compound  symmetry  system  functional  result
BaZnCO3F2  P63/m  -  LDA  calculated E_g^dir 4.899 eV
K2LiGaF6  Fm-3m  Ba on K's site, in the growth that favours it most  r²SCAN with HSE06 band edges  defect formation energy of the +1 charge state for E_F at the valence band edge -5.48 eV; defect formation energy of the -1 charge state for E_F at the valence band edge 9.75 eV
Ba2SSe  R-3m, no. 166  under uniaxial strain of -1.6% in the [0001] direction  HSE06  calculated VBM–CBM gap 2.95 eV
LiBaBiI3Cl3  P1, no. 1  -  PBEsol  K_0 21 GPa
CsMoO2F3  Imma, no. 74  -  r2SCAN  elastic stiffness C11 57.1 GPa; elastic stiffness C12 15.0 GPa; elastic stiffness C13 16.7 GPa; elastic stiffness C22 40.4 GPa; elastic stiffness C23 9.1 GPa; elastic stiffness C33 36.7 GPa
TiS2  I4/m  -  r²SCAN+SOC  VB spin splitting 0.00 meV; linear-in-k valence-band spin-splitting parameter 0.00 eV Å; spin splitting of the conduction band 0.00 meV; k-linear conduction-band spin-splitting coefficient 0.00 eV Å
In4AtBr3  Cmmm  -  r²SCAN+rVV10  E_form -0.57 eV per atom
PrAuPb  P63/mmc, no. 194  -  r2SCAN  N(E_F) 0.30 per eV per atom